Ga3ZnCa3Ge2 (space group P-62m, no. 189) was studied in r2SCAN, where its energy above hull equals 76 meV/atom, its cohesive energy equals 3.21 eV/atom, its states at Fermi level equals 0.28 per eV per atom, its unenhanced Sommerfeld coefficient equals 5.94 mJ/(mol K²) and its density equals 4.80 g/cm³.

Within r2SCAN, AuPtBa2 (space group Fm-3m, no. 225) is found to have an energy above hull of 43 meV/atom, a cohesive energy of 4.09 eV/atom, a states at Fermi level of 0.47 per eV per atom, an unenhanced Sommerfeld coefficient of 4.40 mJ/(mol K²), a density of 9.35 g/cm³ and a formation energy with spin-orbit coupling of -0.750 eV/atom.

Rh2MnLu (space group Fm-3m, no. 225) was studied in r2SCAN, where its energy above hull equals 0.0 meV/atom, its cohesive energy equals 5.34 eV/atom, its states at Fermi level equals 0.50 per eV per atom, its unenhanced Sommerfeld coefficient equals 4.76 mJ/(mol K²) and its density equals 11.13 g/cm³.

Ag4GaTe5 (space group I4/m) was studied in r²SCAN+rVV10, where its energy above hull equals 74 meV/atom, its cohesive energy equals 2.91 eV/atom, its states at Fermi level equals 0.48 per eV per atom, its unenhanced Sommerfeld coefficient equals 11.4 mJ/(mol K²), its density equals 7.78 g/cm³ and its formation energy with spin-orbit coupling equals -0.083 eV/atom.

Ru2ErP2 (space group I4/mmm, no. 139) was studied in r2SCAN, where its energy above hull equals 0.0 meV/atom, its states at Fermi level equals 0.36 per eV per atom, its unenhanced Sommerfeld coefficient equals 4.20 mJ/(mol K²) and its density equals 9.37 g/cm³.

In3RuSc4 (space group P4/mmm, no. 123) was studied in r2SCAN, where its energy above hull equals 6 meV/atom, its cohesive energy equals 4.30 eV/atom, its states at Fermi level equals 0.40 per eV per atom, its unenhanced Sommerfeld coefficient equals 7.60 mJ/(mol K²) and its density equals 6.23 g/cm³.

Au6Rh3Ba14 (space group Cm, no. 8) was studied in r2SCAN, where its energy above hull equals 26 meV/atom, its cohesive energy equals 3.34 eV/atom, its states at Fermi level equals 0.62 per eV per atom, its unenhanced Sommerfeld coefficient equals 33.8 mJ/(mol K²), its density equals 6.39 g/cm³ and its formation energy with spin-orbit coupling equals -0.491 eV/atom.

Al2Mo (space group P2/m, no. 10) was studied in PBEsol+DMFT, where its electronic heat capacity coefficient γ equals 5.499 mJ/(mol K²).

GaRh2MgSc4 (space group R-3m, no. 166) was studied in r2SCAN, where its energy above hull equals 89 meV/atom, its cohesive energy equals 4.60 eV/atom, its states at Fermi level equals 0.54 per eV per atom, its unenhanced Sommerfeld coefficient equals 10.16 mJ/(mol K²) and its density equals 5.45 g/cm³.

PdV6Si (space group Pm-3, no. 200) was studied in PET-OMAD-S (machine-learned potential), where its lowest optical phonon at the zone centre (negative if imaginary) equals 162.0 cm⁻¹, its mean linear thermal expansion coefficient at 300 K equals 7.647 10⁻⁶/K, its mean Grüneisen parameter at 300 K equals 1.554, its heat capacity at constant pressure at 300 K equals 182.64 J/(mol K) and its entropy at 298.15 K equals 204.48 J/(mol K).

Within PBEsol+DMFT, V5S4Se6 (space group P3m1, no. 156) (using the Sn5S4Se6 cell parameters) is found to have an electronic heat capacity coefficient γ of 312.3 mJ/(mol K²).

Within r2SCAN, Ca4Ag3F12 (space group Im-3) is found to have an energy above hull of 82 meV/atom, a cohesive energy of 4.50 eV/atom, a states at Fermi level of 0.79 per eV per atom, an unenhanced Sommerfeld coefficient of 35.5 mJ/(mol K²) and a density of 3.85 g/cm³.